Computed values

We ran rVV10 on SnGeSeTe (space group R3m, #160) (+3% uniaxial strain along [0001], other dimensions held) and found that its strain energy is 2.919 meV atom⁻¹ and its uniaxial stress σ (positive in tension) is 1.020 GPa. When Heusler NbCo₂Al (-0.5% uniaxial strain along [001]) is calculated with PET-OMat-S (machine-learned potential), the strain energy is 0.228 meV atom⁻¹ and the uniaxial stress σ (positive in tension) is -1.129 GPa. We ran MACE-MPA-0 (machine-learned potential) on W₂Co₃Ni₃ (space group R32, #155) (+0.75% biaxial strain in the (0001) plane) and found that its strain energy is 1.566 meV atom⁻¹ and its mean in-plane normal stress in the tension-positive convention is 2.778 GPa. When 3R-WS₂ (space group R3m, #160) (+4.5% shear strain between [11-20] and [0001]) is calculated with vdW-DF-cx, the strain energy is 2.424 meV atom⁻¹ and the shear stress σs is 0.948 GPa. We ran DFT (PBEsol) on CaZnO₂ (space group Pmmn, #59) (+1.2% biaxial strain in the (001) plane) and found that its strain energy is 2.591 meV atom⁻¹ and its mean in-plane normal stress in the tension-positive convention is 3.213 GPa. We ran DFT (r2SCAN) on BaSi7P10 (space group P1) (+1.6% biaxial strain in the (001) plane) and found that its strain energy is 4.533 meV atom⁻¹ and its mean in-plane normal stress in the tension-positive convention is 2.201 GPa. We ran DFT (r2SCAN) on TaNbAsP (space group Cm, #8) (+3% shear strain between [100] and [010]) and found that its strain energy is 4.866 meV atom⁻¹ and its shear stress σs is 3.172 GPa. When arsenopyrite-type FeAsTe (-1% uniaxial strain along [010]) is calculated with PET-OMat-S (machine-learned potential), the strain energy is 1.257 meV atom⁻¹ and the uniaxial stress σ (positive in tension) is -2.209 GPa. We ran MS-B86bl on LiTiRhPb (space group F-43m) (-0.5% uniaxial strain along [001]) and found that its strain energy is 0.181 meV atom⁻¹ and its uniaxial stress σ (positive in tension) is -0.652 GPa. We ran PET-OMAD-S (machine-learned potential) on a sheet of Ge2SeTe (-0.75% biaxial strain in its plane) and found that its strain energy is 0.853 meV atom⁻¹ and its mean normal membrane stress (tension positive) is -0.437 N/m. We ran DFT (PBEsol) on BaMg2AgSi (space group I4mm) (+1% biaxial strain in the (001) plane) and found that its strain energy is 0.992 meV atom⁻¹ and its mean in-plane normal stress in the tension-positive convention is 0.694 GPa. We ran BLYP on Sr₂Ca₂SbBiO (space group I4mm, #107) (+1% uniaxial strain along [001]) and found that its strain energy is 0.432 meV atom⁻¹ and its uniaxial stress σ (positive in tension) is 0.497 GPa. When In (space group I4/mmm, #139) (+2% uniaxial strain along [001]) is calculated with PBEsol+D3 (remark: doubtful: the k-mesh, or the interpolation on it, may be too coarse), the strain energy is 1.245 meV atom⁻¹ and the uniaxial stress σ (positive in tension) is 0.994 GPa. When Hf₂CN₄ (space group P-3m1, #164) (+2% biaxial strain in the (0001) plane) is calculated with PET-OMat-S+D3(BJ) (machine-learned potential), the strain energy is 9.983 meV atom⁻¹ and the mean in-plane normal stress in the tension-positive convention is 6.294 GPa. When Be₅Pt (space group F-43m, #216) (-1.2% biaxial strain in the (001) plane) is calculated with AM05, the strain energy is 3.714 meV atom⁻¹ and the mean in-plane normal stress in the tension-positive convention is -5.752 GPa. When chalcopyrite CuInS₂ (+3% biaxial strain in the (001) plane) is calculated with DFT-LDA, the strain energy is 8.447 meV atom⁻¹ and the mean in-plane normal stress in the tension-positive convention is 2.200 GPa. When SrMgAl4 (space group P6/mmm) (-2% uniaxial strain along [11-20]) is calculated with rVV10 (remark: doubtful: the k-mesh, or the interpolation on it, may be too coarse), the strain energy is -0.488 meV atom⁻¹ and the uniaxial stress σ (positive in tension) is 0.115 GPa. When L10 NiFe (space group P4/mmm, #123) (+3% uniaxial strain along [100], other dimensions held) is calculated with MACE-MPA-0 (machine-learned potential), the strain energy is 9.140 meV atom⁻¹ and the uniaxial stress σ (positive in tension) is 8.147 GPa. We ran DFT-LDA on alpha-PbO₂ (+1% uniaxial strain along [100], other dimensions held) and found that its strain energy is 0.658 meV atom⁻¹ and its uniaxial stress σ (positive in tension) is 2.094 GPa. When ordered Mg₀.₅Cd₀.₅O (space group R-3m, #166) (-1% biaxial strain in the (0001) plane) is calculated with PET-OMat-S (machine-learned potential), the strain energy is 1.957 meV atom⁻¹ and the mean in-plane normal stress in the tension-positive convention is -2.735 GPa. We ran PET-OMAD-S (machine-learned potential) on Tl3VSe4 (space group I-43m) (+4.5% biaxial strain in the (111) plane, other dimensions held) and found that its strain energy is 16.18 meV atom⁻¹ and its mean in-plane normal stress in the tension-positive convention is 1.879 GPa. We ran PET-MAD-S 1.6 (machine-learned potential) on MoP (space group P-6m2) (+1.5% shear strain between [0001] and [11-20]) and found that its strain energy is 1.538 meV atom⁻¹ and its shear stress σs is 2.252 GPa. We ran DFT (r2SCAN) on NaGaCr₂O₈ (space group C2/m, #12) (+3.6% biaxial strain in the (100) plane) and found that its strain energy is 11.57 meV atom⁻¹ and its mean in-plane normal stress in the tension-positive convention is 3.817 GPa. When CdY₂Ag (space group P4/mmm, #123) (+2.4% biaxial strain in the (001) plane) is calculated with DFT (r2SCAN) (remark: doubtful), the strain energy is 8.116 meV atom⁻¹.